We ran r2SCAN+rVV10 on C7H9FO2 [C2/c] and found that its unit cell volume is 1327 Å³, its number of formula units Z is 8 and its volume per atom is 8.730 Å³.
We ran r2SCAN+U on FeNbBr6 [P-1] and found that its unit cell volume (Z = 1) is 220.8 Å³.
We ran r²SCAN on orthorhombic Si5Ti2 [Fddd] and found that its unit cell volume (168 atoms) is 2347 Å³.
We ran r2SCAN+rVV10 on monoclinic C7H5NO3S [P21/c] and found that its volume of the unit cell is 718.8 Å³ and its number of formula units Z is 4.
When monoclinic Be2Ca3Si4 [C2/m] is calculated with r²SCAN, the volume of the conventional unit cell (18 atoms) is 349.0 Å³.
We ran GGA-PBEsol on WPO4 [Amm2] (remark: doubtful: two programs disagree under PBEsol) and found that its volume of the conventional unit cell is 186.3 Å³, its number of atoms in the cell is 12 and its volume per atom is 15.53 Å³.
When monoclinic AgAu2F6Na3 [C2/m] is calculated with r²SCAN, the cell volume V (24 atoms) is 358.0 Å³.
When tetragonal Li2Se4SnSr [I-42m] is calculated with LDA, the unit cell volume (Z = 2) is 382.5 Å³ and the volume per atom is 23.91 Å³.